- Ni$_6$WZr (P$\bar{6}$m2, hexagonal), partner: Zn(0001): r²SCAN+rVV10 work of adhesion to Zn(0001) by r2SCAN+rVV10 3.12 J/m²